DFT results

Formula, Symmetry, Theory, Magnetization M [μ_B/atom]
ScSrLiF6, No. 14, r2SCAN, 0.00
AlLuO3 perovskite, -, r2SCAN, 0.00